Simulation summary

## amorphous lead germanium bismuth niobium oxide (Pb0.42Ge0.25Bi0.21Nb0.12O1.535)
r2SCAN+rVV10 results
remark: a learned potential made the glass
ion-clamped dielectric constant: 4.49
static dielectric constant (electronic + ionic): 20.9

## amorphous tantalum zirconium lanthanum oxide (Ta0.43Zr0.35La0.22O2.105)
r2SCAN+rVV10 results
remark: a learned potential made the glass
ion-clamped dielectric constant: 4.51
static dielectric constant (electronic + ionic): 24.8

## amorphous titanium barium oxide (Ti0.74Ba0.26O1.74)
r2SCAN+rVV10 results
remark: a learned potential made the glass
ion-clamped dielectric constant: 4.49
static dielectric constant (electronic + ionic): 22.9

## amorphous Ge17Si14Se57Te12
r2SCAN+rVV10 results
remark: a learned potential made the glass
ion-clamped dielectric constant: 5.97
static dielectric constant (electronic + ionic): 8.16

## amorphous Sb56Ge8S36
r2SCAN+rVV10 results
remark: a learned potential made the glass
ion-clamped dielectric constant: 16.6
static dielectric constant (electronic + ionic): 26.7

## amorphous SiC0.544N0.211 (mass density 2.736 g cm⁻³)
r2SCAN+rVV10 results
remark: a learned potential made the glass
ion-clamped dielectric constant: 10.3
static dielectric constant (electronic + ionic): 14.7

## amorphous La24.8Al15.8O56.4N3
r2SCAN+rVV10 results
remark: a learned potential made the glass
ion-clamped dielectric constant: 3.88
static dielectric constant (electronic + ionic): 19.8

## amorphous Si27.5B12.4O33.1N27
r2SCAN+rVV10 results
remark: a learned potential made the glass
ion-clamped dielectric constant: 2.82
static dielectric constant (electronic + ionic): 5.21

## amorphous ITO (In:Sn = 67:33)
r2SCAN+rVV10 results
remark: a learned potential made the glass
ion-clamped dielectric constant: 4.41
static dielectric constant (electronic + ionic): 16.5

## amorphous magnesium aluminum silicon oxide (Mg0.36Al0.33Si0.31O1.475)
r2SCAN+rVV10 results
remark: a learned potential made the glass
ion-clamped dielectric constant: 2.65
static dielectric constant (electronic + ionic): 7.73

## amorphous Ge2Se3
r2SCAN+rVV10 results
remark: a learned potential made the glass
ion-clamped dielectric constant: 8.01
static dielectric constant (electronic + ionic): 15.7

## amorphous (Sn0.7Si0.3)O2
r2SCAN+rVV10 results
remark: a learned potential made the glass
ion-clamped dielectric constant: 3.61
static dielectric constant (electronic + ionic): 12.0

## amorphous Ta48W26Ge17Ti9 oxide
r2SCAN+rVV10 results
remark: a learned potential made the glass; the cells have voids
ion-clamped dielectric constant: 3.85
static dielectric constant (electronic + ionic): 15.9

## amorphous Lu50Ta50 oxide
r2SCAN+rVV10 results
remark: a learned potential made the glass
ion-clamped dielectric constant: 4.09
static dielectric constant (electronic + ionic): 18.7

## amorphous Se-Ge-In (8 at.% Ge and 5 at.% In, balance Se)
r2SCAN+rVV10 results
remark: a learned potential made the glass
ion-clamped dielectric constant: 7.84
static dielectric constant (electronic + ionic): 11.5

## amorphous B3N2 (mass density 2.316 g cm⁻³)
r2SCAN+rVV10 results
remark: a learned potential made the glass
ion-clamped dielectric constant: 6.10
static dielectric constant (electronic + ionic): 8.96

## amorphous Ge25Se63Te12
r2SCAN+rVV10 results
remark: a learned potential made the glass
ion-clamped dielectric constant: 6.74
static dielectric constant (electronic + ionic): 9.77

## amorphous Zn-Hf-O (cation ratio Zn:Hf = 80:20)
r2SCAN+rVV10 results
remark: a learned potential made the glass
ion-clamped dielectric constant: 4.12
static dielectric constant (electronic + ionic): 15.0

## amorphous Si0.108B0.452C0.441:H (7 at.% H, mass density 2.721 g cm⁻³)
r2SCAN+rVV10 results
remark: a learned potential made the glass; the glass is under strong stress
ion-clamped dielectric constant: 9.18
static dielectric constant (electronic + ionic): 14.2

## amorphous In-Mg-O (cation ratio In:Mg = 82:18)
r2SCAN+rVV10 results
remark: a learned potential made the glass
ion-clamped dielectric constant: 4.33
static dielectric constant (electronic + ionic): 15.4

## amorphous Si21Ca16B4.1O48.3N10.6
r2SCAN+rVV10 results
remark: a learned potential made the glass
ion-clamped dielectric constant: 2.83
static dielectric constant (electronic + ionic): 8.30

## amorphous Se-Ge-Te (30 at.% Ge and 28 at.% Te, balance Se)
r2SCAN+rVV10 results
remark: a learned potential made the glass
ion-clamped dielectric constant: 9.42
static dielectric constant (electronic + ionic): 16.0

## amorphous Ta-Ba-O (cation ratio Ta:Ba = 84:16)
r2SCAN+rVV10 results
remark: a learned potential made the glass
ion-clamped dielectric constant: 3.93
static dielectric constant (electronic + ionic): 18.0

## amorphous Se-In (5 at.% In, balance Se)
r2SCAN+rVV10 results
remark: a learned potential made the glass
ion-clamped dielectric constant: 7.33
static dielectric constant (electronic + ionic): 10.3